Calculated properties

DFT-r2SCAN gives Tc₂FeP₄ (C2/m) a total magnetic moment per formula unit of 0.00 μB.

DFT-HSE06 gives Sc₇HfV₇O₂₉(CO₃) (Cm) a total magnetic moment per formula unit of 0.00 μB.

DFT-r2SCAN gives ScIrAs (P-62m) a total magnetic moment per formula unit of 0.00 μB.

DFT-PBE gives Th2Pt2In (P4/mbm) a total magnetic moment per formula unit of 0.00 μB.

r²SCAN+rVV10 predicts that Zn₃NiS₅ (P2₁) has a total magnetic moment per formula unit of 0.00 μB.

DFT-r2SCAN predicts that YFeNiSi₂ (I4̄m2) has a total magnetic moment per formula unit of 0.00 μB.

DFT-r2SCAN gives Co₂Ni (Pnma) a total magnetic moment per formula unit of 4.37 μB.

WC gives CoPdNi₂ (R3m) a total magnetic moment per formula unit of 3.26 μB.

r²SCAN+D4 predicts that ZnZrN2 (R-3m) has a total magnetic moment per formula unit of 0.00 μB.

DFT-PBE predicts that ZrFeAs (Pnma) has a total magnetic moment per formula unit of 0.00 μB.

r²SCAN+rVV10 predicts that tolovkite (IrSbS) (P2₁3) has a total magnetic moment per formula unit of 0.00 μB.

r²SCAN+rVV10 gives K₂Re₃S₆ (C2/c) a total magnetic moment per formula unit of 0.00 μB.

PBE+U gives Fe2CoBO5 (P-1) (remark: another spin order may be lower) a total magnetic moment per formula unit of 6.00 μB.

DFT-r2SCAN predicts that CrRh₆Zn (P4/mmm) has a total magnetic moment per formula unit of 0.00 μB.

r²SCAN+rVV10 gives MgWMo2Se6 (Cmcm) a total magnetic moment per formula unit of 0.00 μB.

DFT-r2SCAN predicts that Y₂Cu₂Pb (P4/mbm) has a total magnetic moment per formula unit of 0.00 μB.

DFT-r2SCAN predicts that Ni₂PtZn (I4̄m2) has a total magnetic moment per formula unit of 1.49 μB.

DFT-r2SCAN gives Cs₂SrSb₂O₇ (C2/c) a total magnetic moment per formula unit of 0.00 μB.

DFT-r2SCAN predicts that iron borate (P6₃22) has a total magnetic moment per formula unit of 0.00 μB.

DFT-r2SCAN gives Sr₄Zr₄O₁₁ (Pm) a total magnetic moment per formula unit of 0.00 μB.

DFT-PBE predicts that Co₂GeSi (P4/mmm) (remark: another spin order may be lower) has a total magnetic moment per formula unit of 0.97 μB.

r²SCAN+rVV10 gives InSnCrF6 (P3) (remark: doubtful; another spin order may be lower) a total magnetic moment per formula unit of 3.00 μB.

DFT-r2SCAN predicts that La2MgIrO6 (P21/c) (remark: the magnetic order is undecided) has a total magnetic moment per formula unit of 1.0 μB.

DFT-r2SCAN gives Sc₂AlN (P6₃/mmc) a total magnetic moment per formula unit of 0.70 μB.